Computed values

formula; symmetry; system; theory; remark; result
monoclinic Mn₂Cl₅; P2₁; -; r2SCAN+U; -; "mass per unit volume 2.88 g/cm3; energy above the convex hull of competing phases 27 meV per atom"
NiAs-type PdSb; -; -; PBEsol; -; "superconducting coherence length in the clean limit 1124 nm; λ⟨ω²⟩ 66 meV²; intrinsic London penetration depth 36 nm; ωln 9.0 meV"
orthorhombic SnSO₄; Pnma; -; HSE06, of the electrons alone, at long wavelengths; -; "birefringence magnitude 0.077; RI 1.759"
trigonal LiPmCu₂As₂; P3̄m1; -; r2SCAN with spin-orbit coupling; -; "conductivity effective mass at an electron concentration of 10²⁰ cm⁻³ and 300 K 0.21 m_e; conductivity effective mass at a hole concentration of 10²⁰ cm⁻³ and 300 K 0.29 m_e"
tetragonal ZnNi₂O₄; I4₁/a; -; r2SCAN+U; -; theoretical minimum direct energy gap 0.60 eV
tetragonal Mn₂CoCuSb₂; P4/nmm; -; r2SCAN; the magnetic order is undecided; "maximum local magnetic moment 4.14 μ_B; magnetization 0.09 T; magnitude of the spin polarization at the Fermi level 6 %; energy gain of the FM state over the most stable alternative spin configuration -13 meV per magnetic atom"
tetragonal CaMgS₂; P4/mmm; -; PET-OMAD-S (machine-learned potential); -; K0 67 GPa
monoclinic Ga₂Al₂N₃As (010); Cm; 5.1 Å thick; PBEsol; -; surface IP 5.27 eV
rhombohedral Na₂Mg₁₁Ga₆; R3̄m; -; r2SCAN; -; formation energy from the elements -0.05 eV atom⁻¹
monoclinic Mo₃Te₂O₁₅; Cc; -; r2SCAN, of the electrons alone, at long wavelengths; -; "RI 2.326; birefringence magnitude 0.239"
hexagonal WS₂; P6₃/mmc; 2D sheet, 2L; PBEsol; doubtful: it includes the strain energy of another functional's geometry; cleavage energy Ecl 0.03 J m-2
Gd2ZnSb4; I-4m2; -; r2SCAN; -; formation energy from the elements -0.76 eV atom⁻¹